Q: What does r2SCAN meta-GGA give for BiGaO3 (#26)?
A: The unit cell volume is 132.8 Å³, the number of atoms in the cell is 10 and the volume per atom is 13.28 Å³.

Q: What does PET-OMat-S (machine-learned potential) give for ZrNbMn2 (P4/mmm)?
A: The unit cell volume is 60.95 Å³ and the number of formula units Z is 1.